First-principles data

Calculations on an O interstitial (O(i)) in baryte (BaSO4) with HSE06 yield a trap level E_t − E_v (2+/1+) of 0.34 eV, a trap depth E_c − E_t (2+/1+) of 7.78 eV, a trap level E_t − E_v (1+/0) of 1.35 eV, a trap depth E_c − E_t (1+/0) of 6.77 eV, a trap level E_t − E_v (0/1−) of 3.26 eV and a trap depth E_c − E_t (0/1−) of 4.85 eV. With r²SCAN+rVV10, we obtain for Sr3Ag2Sb4 (strontium silver antimonide) [C2/m] an EFG tensor eigenvalue V_zz for Ag of 4.65 ×10²¹ V/m² and an EFG asymmetry (Ag) of 0.28. With HISS, we obtain for ordered Ga0.2Al0.8As0.2Sb0.8 [R3m] (biaxially strained by +3% in the (0001) plane, cell otherwise fixed) a strain energy of 22.33 meV atom⁻¹ and a ⟨σ_∥⟩ (tension positive) of 4.038 GPa. With PBEsol, we obtain for Ti5C6 (titanium carbide) [Cmmm] a mean atomic volume of 9.6 Å³/atom. With HSE06, we obtain for Rb2KRhF6 [Fm-3m] an ε_∞ of 2.18, an index of refraction of 1.48, a Δn of 0.000, a sub-gap reflectivity R of 0.037 and an electronic polarizability α_e of 11.9 Å³ per formula unit. With PET-OMat-S+D3(BJ) (machine-learned potential), we obtain for MgLuNS [P4/mmm] a lowest zone-center optical phonon frequency (negative if imaginary) of -232.3 1/cm. With r2SCAN, we obtain for intermetallic La5ScRh2Zn4 [I4mm] a formation enthalpy of -0.44 eV atom⁻¹. Calculations on a vacancy on the S sublattice (V(S)) in ZnInPS [R3m] (at the chemical potential limit most favorable to the defect) with r²SCAN with HSE06 band edges (remark: further charges may be stable) yield a defect formation enthalpy with the Fermi energy at midgap of 1.26 eV. With r2SCAN, we obtain for Ca2GeP2 [Cmc21] an electron effective mass of 0.34 m_0. Calculations on TaAs2(10-1) on top of HfSiO4(101) with r²SCAN+rVV10 with HSE06 band edges (remark: this method failed a lab check: a barrier's change between two metals on one substrate) yield a φ_Bn of 4.62 eV and a φ_Bp of 2.67 eV. With r²SCAN+rVV10 with HSE06 band edges, we obtain for Cl at the Se position (Cl(Se)) in La10Se19 (lanthanum selenide) [P4_2/n] (2a (0.25, 0.25, 0.25), allowed μ_i giving the lowest defect ΔH_f) a defect formation enthalpy with the Fermi energy at midgap of 0.27 eV. Calculations on Lu16Bi15AuO48 [R3] with r2SCAN yield a mean atomic volume of 15.0 Å³/atom. With r2SCAN, we obtain for CaTiO3 (calcium titanium oxide) [P2_1/c] a hull distance of 93 meV atom⁻¹, an atomization energy per atom of 6.41 eV atom⁻¹ and a D_calc of 3.51 g cm⁻³. In the lab, CaTiO3 (orthorhombic perovskite, Pnma) shows a density of 4.03 g/cm³. With r2SCAN, we obtain for In2GaF8 (indium gallium fluoride) [C2/m] a bulk resistivity times mean free path along the axis where the product is largest of 70.6 ×10⁻¹⁶ Ω m². With r²SCAN+rVV10, we obtain for BiZr2O2 [I4/mmm] a D_calc of 8.72 g cm⁻³, an E_hull (compound itself excluded from the hull) of 56 meV atom⁻¹, an atomization energy per atom of 6.47 eV atom⁻¹ and a DOS at E_F of 0.30 per eV per atom. With HSE12s, we obtain for ordered IrCo2Al0.5Ga2.5 [I4/mmm] (remark: doubtful) a mean atomic volume of 13.6 Å³/atom.